PET-OMat-S (machine-learned potential) gives Y2Ni8InSnAl4 (No. 12) a unit cell volume (32 atoms) of 503.8 Å³.
r2SCAN+rVV10 gives ErBiO3 (No. 73) a unit cell volume (80 atoms) of 1247 Å³.
DFT (PBEsol) predicts that Ni2SSe (P-6m2) has a volume of the conventional unit cell of 55.05 Å³ and a number of formula units Z of 1.
DFT (PBEsol) gives AlRe3 (No. 166) a volume of the conventional unit cell (hexagonal axes, Z = 3) of 172.9 Å³ and a volume per atom of 14.41 Å³.
DFT (PBEsol) predicts that NiCo2TiO6 (No. 146) has a unit cell volume (hexagonal axes, 30 atoms) of 269.9 Å³.
r2SCAN+rVV10 predicts that CaAuBi (No. 216) has a unit-cell volume (12 atoms) of 324.0 Å³ and a volume per atom of 27.00 Å³.
PET-OMat-S (machine-learned potential) gives WMoCo2 (Cmmm) a unit-cell volume (8 atoms) of 104.3 Å³.
DFT (PBE) gives RuCo (No. 12) a volume of the unit cell (8 atoms) of 98.17 Å³.